First-principles data

With r2SCAN meta-GGA, we obtain for BaRh2 (space group P63/mmc) a conventional cell volume (Z = 4) of 243.1 Å³. With r2SCAN meta-GGA, we obtain for LaPd2SbAs (space group Cmcm, No. 63) a conventional cell volume of 427.1 Å³, a number of formula units Z of 4 and a volume per atom of 21.35 Å³. With WC, we obtain for Hf2NbB6 (space group P6/mmm, No. 191) a conventional cell volume (9 atoms) of 85.85 Å³ and a volume per atom of 9.539 Å³. With r2SCAN meta-GGA, we obtain for LiSePS (space group Pm, No. 6) a conventional cell volume of 78.13 Å³, a number of formula units Z of 1 and a volume per atom of 19.53 Å³. With r²SCAN+rVV10, we obtain for Ti2ZrNi4Si4 (space group Immm, No. 71) a conventional cell volume of 288.0 Å³, a number of atoms in the cell of 22 and a volume per atom of 13.09 Å³. Calculations on ordered Ba0.5Ca1.5La (space group P4/mmm, No. 123) with HSE06 hybrid DFT yield a conventional cell volume (6 atoms) of 272.4 Å³. With GGA-PBEsol, we obtain for YBaCuFeO5 (space group P4mm) (remark: not the ground state) a conventional cell volume of 111.2 Å³, a number of atoms in the cell of 9 and a volume per atom of 12.35 Å³. Calculations on Cu3MoSe4 (space group P-43m, No. 215) with r²SCAN+rVV10 yield a conventional cell volume of 173.7 Å³ and a number of atoms in the cell of 8.